DFT results

* AuGaO2 (P6_3/mmc, no. 194): r²SCAN cell volume V 96.16 Å³, number of formula units Z 2
* RhPdZnAl (P4mm): LDA cell volume (Z = 1) 52.47 Å³
* K2SrHgCl6 (R3, no. 146): r2SCAN+rVV10 cell volume V (hexagonal axes) 899.7 Å³, number of atoms in the cell 30
* BaYAgTe3 (Cmcm, no. 63): rMS-RPBEl cell volume (24 atoms) 798.8 Å³, volume per atom 33.29 Å³
* AsSAt (P2_1/m, no. 11): PET-MAD-S 1.6 (machine-learned potential) (remark: doubtful: it relaxed to a cell whose proportions differ from the given one's by over 8%) conventional cell volume 201.3 Å³, number of formula units Z 2
* WMo2 (Fmmm, no. 69): PBE volume of the unit cell (12 atoms) 191.2 Å³
* GaAl2P2As (Cm, no. 8): SevenNet-0 (machine-learned potential) unit-cell volume 520.8 Å³, number of atoms in the cell 24
* Sr2ZnSbP (Ima2, no. 46): MACE-MPA-0 (machine-learned potential) unit cell volume (20 atoms) 580.8 Å³